Simulation summary

DFT (r2SCAN) predicts that Cu5Ti6Ta6O29(OH) (P1) has a unit cell volume of 655.2 Å³ and a number of atoms in the cell of 48.
vdW-DF3-opt2 gives SrMgZn (P4/nmm) a conventional cell volume (Z = 2) of 163.7 Å³.
optB86b-vdW predicts that BaRuTe (P-6m2) has a unit cell volume (3 atoms) of 85.47 Å³ and a volume per atom of 28.49 Å³.
r²SCAN+rVV10 predicts that Pt2ZrSe6 (P-3m1) has a unit cell volume (9 atoms) of 213.8 Å³ and a volume per atom of 23.75 Å³.
DFT-PBEsol gives InCuO (Cmme) a cell volume V of 204.2 Å³, a number of atoms in the cell of 12 and a volume per atom of 17.02 Å³.
r²SCAN+D3 gives CuCrO2 (R-3m) a unit cell volume (hexagonal axes, 12 atoms) of 128.4 Å³.
DFT-PBEsol gives Co2Ni2Cu (R3m) a unit-cell volume (hexagonal axes, 15 atoms) of 158.2 Å³.
DFT-PBEsol gives ScIn3O6 (Cm) a unit cell volume (20 atoms) of 258.2 Å³.
r²SCAN+rVV10 gives ZnSn2O3 (Imm2) a volume of the conventional unit cell of 205.1 Å³ and a number of formula units Z of 2.
PET-OMat-S (machine-learned potential) gives AgNi3In (P-1) a conventional cell volume (Z = 2) of 142.5 Å³.
PET-OMat-S (machine-learned potential) predicts that MnCoFe5Ni (P4/mmm) has a unit cell volume (8 atoms) of 90.73 Å³.
r²SCAN+rVV10 gives HgTe6 (C2) a conventional cell volume (42 atoms) of 1407 Å³ and a volume per atom of 33.49 Å³.
DFT (r2SCAN) gives Pt4PbSb3 (Imm2) a conventional cell volume (16 atoms) of 339.7 Å³.
AM05 gives Hf2InC MAX phase a unit cell volume (Z = 2) of 137.6 Å³.
DFT (r2SCAN) gives La4GeSi (Pmmn) a unit cell volume (12 atoms) of 341.2 Å³.
r²SCAN+rVV10 gives HfMg5 (P2/m) a unit cell volume of 129.9 Å³ and a number of formula units Z of 1.